[r2SCAN+rVV10] TlCaBrCl2 [No. 63]: effective mass of electrons along the crystallographic b axis = 0.41 mₑ, me*[100] = 0.55 mₑ, me* along c = 0.73 mₑ